Compound, Symmetry, Case, Functional, Remark, Result
inverse perovskite Sc₃AlC, -, -, DFT-r2SCAN, -, N(EF) 0.094 per eV per atom
MgSc₂GeO₆, #146, cell parameters taken from MgSc₂SnO₆, DFT-r2SCAN, -, lowest optical phonon frequency at Γ (imaginary shown as negative) 165.4 cm^-1; ⟨ε∞⟩ 4.031; mean long-wavelength refractive index 2.008; extraordinary minus ordinary refractive index -0.039
MgNbRuIr, F-43m, 99Ru Mössbauer spectrum, DFT-r2SCAN, -, ruthenium isomer shift referenced to metallic ruthenium -0.26 mm/s; quadrupole coupling eQV_zz at the Ru site 0.00 mm/s
Sc₂Pd₉Te (scandium palladium telluride), #123, -, DFT-r2SCAN, -, N(EF) 0.54 per eV per atom
CaNi₃Ga₂ intermetallic, #191, -, DFT-r2SCAN, -, electrical resistivity along the a axis at 300 K 36 μΩ cm; ρc(300 K) 4.6 μΩ cm
Ba₃CaIr₂O₉ (barium calcium iridium oxide), #164, -, DFT-r2SCAN, -, centroid of the Ba-projected phonon DOS 98 cm^-1; centroid of the Ca-projected phonon DOS 268 cm^-1; centroid of the Ir-projected phonon DOS 196 cm^-1; centroid of the O-projected phonon DOS 386 cm^-1
V₃GaC (vanadium gallium carbide), #63, "(110) slab, 11.3 Å thick film", DFT-r2SCAN, -, WF 3.68 eV
Ag₂B₂Se₃S, #5, -, DFT-r2SCAN, signs depend on the cell's orientation, electronic contribution to the Pockels coefficient r63 -0.92 pm/V; electronic contribution to the Pockels coefficient r32 -1.51 pm/V; electronic contribution to the Pockels coefficient r43 -1.51 pm/V; electronic contribution to the Pockels coefficient r61 0.81 pm/V; electronic contribution to the Pockels coefficient r12 0.91 pm/V; electronic contribution to the Pockels coefficient r52 -0.90 pm/V
ordered Hg₀.₅Zn₀.₅Se, #33, T = 300 K, r2SCAN+rVV10, -, "lattice component of thermal conductivity (κl) 0.76 W/m·K; isotope-pure lattice thermal conductivity (LTC) 0.77 W/m·K; lattice thermal conductivity at a grain size of 100 nm 0.59 W/m·K; lattice thermal diffusivity (D_lat) 0.49 mm²/s; isochoric volumetric heat capacity 1.56 MJ/(m³ K); anharmonic linewidth/frequency (heat-capacity-weighted, %) 5.3"
AgRu(SO₄)₂, #12, "(101̄) slab, outermost layer O, subsurface 3 O", DFT-r2SCAN, -, "calculated Eg,surf 0.74 eV"
wurtzite-derived Zn₂PN₃(100)/perovskite gadolinium orthogallate (110), -, -, r2SCAN+rVV10 with HSE06 band edges, 4f levels left out, hole barrier from the film into the substrate 2.89 eV; electron barrier from the substrate into the film 1.28 eV
LiCdAlTe₃ (lithium cadmium aluminum telluride), #8, -, DFT-HSE06, -, calculated min. direct gap 2.17 eV; calculated Eg^SOC 1.98 eV; calculated density 4.64 g/cm^3; energy relative to competing phases 20 meV atom⁻¹
K3BO3, P63/m, -, MACE-MPA-0+D3(BJ) (machine-learned potential), -, lowest optical phonon frequency at Γ (imaginary shown as negative) 58.50 cm^-1
NaGa(SeO₃)₂, #62, -, DFT-r2SCAN, -, splitting of the top two valence bands 0.00 eV
BiCr₃(BO₃)₄, #155, "(112̄3) slab, outermost layer O (out of BO), subsurface a half layer of O and Cr, from the bulk band edges", DFT-HSE06, -, conduction band minimum below the vacuum level 2.22 eV
CaCu₂GaS₄ (calcium copper gallium sulfide), #121, -, DFT-r2SCAN, -, magnitude of CQ(Cu) 11.4 MHz; highest Cu NQR frequency 5.72 MHz; Vzz(Ga) 0.39 ×10²¹ V/m²; EFG asymmetry (Ga) 0.00; magnitude of CQ(Ga) 1.63 MHz; highest Ga NQR frequency 0.814 MHz